Calculated properties

As2S2Se [R3m]; M08-SO; calculated min. direct gap 3.141 eV